Calculated properties

tetragonal CsNb4O5F [P4/mmm, No. 123]; r2SCAN; 58.4 nm reflectivity calculated with time-dependent DFT: 13.8 %; 30.4 nm reflectivity calculated with time-dependent DFT: 2.55 %; inverse absorption coefficient α⁻¹ at 58.4 nm from time-dependent density functional theory: 7.3 nm; inverse absorption coefficient α⁻¹ at 30.4 nm from time-dependent density functional theory: 8.3 nm
CaNd3Te4 [I4/mmm]; r2SCAN; 58.4 nm reflectivity calculated with time-dependent DFT: 0.30 %; 30.4 nm reflectivity calculated with time-dependent DFT: 0.49 %; inverse absorption coefficient α⁻¹ at 58.4 nm from time-dependent density functional theory: 47.7 nm; inverse absorption coefficient α⁻¹ at 30.4 nm from time-dependent density functional theory: 33.8 nm